When lithium borohydride (Pmn2₁) is calculated with r2SCAN, the volume of the conventional unit cell is 102.2 Å³ and the number of formula units Z is 2.

We ran r2SCAN on Dy₃Er₃Pb₂B₂ (Pmmm) and found that its volume of the unit cell (10 atoms) is 248.8 Å³.

We ran PBEsol on In₂BAs₃ (Imm2) and found that its volume of the conventional unit cell (Z = 2) is 270.0 Å³ and its volume per atom is 22.50 Å³.

When Ca₃GaO (Pm-3m) is calculated with HSE12s, the volume of the unit cell is 109.9 Å³ and the number of formula units Z is 1.

We ran r2SCAN on beryllium silicon nitride (Pca2₁) and found that its unit cell volume is 266.6 Å³ and its number of formula units Z is 8.

We ran MACE-MPA-0 (machine-learned potential) on orthorhombic calcium chloride (Pnnm) (remark: doubtful) and found that its volume of the conventional unit cell (6 atoms) is 175.5 Å³ and its volume per atom is 29.25 Å³.

When ScNi5 (P6/mmm) is calculated with PBEsol, the unit cell volume (6 atoms) is 73.93 Å³.

We ran PBEsol on Hf₂FeSi₂ (C2/m) and found that its volume of the unit cell (Z = 4) is 304.7 Å³.

When TiNi₂Si (P6₃/mmc) is calculated with SCAN, the unit-cell volume (8 atoms) is 97.59 Å³ and the volume per atom is 12.20 Å³.

When Sc2AlN3 (I4/mmm) is calculated with PET-OMAD-S (machine-learned potential), the conventional cell volume is 123.9 Å³ and the number of formula units Z is 2.

We ran r²SCAN+rVV10 on BaAgGa₃ (I-4m2) and found that its unit cell volume is 224.1 Å³ and its number of formula units Z is 2.

We ran r²SCAN+rVV10 on Mg(OH)2·H2O (P21) and found that its cell volume V is 116.8 Å³ and its number of formula units Z is 2.